First-principles data

crystal; space group; method; Co 3d contribution to N(E_F) in states per eV per Co atom; V 3d contribution to N(E_F) in states per eV per V atom; Ga 4s contribution to N(E_F) in states per eV per Ga atom; Ga 4p contribution to N(E_F) in states per eV per Ga atom
Co2VGa; Fm-3m; r2SCAN; 0.20; 0.57; 0.005; 0.091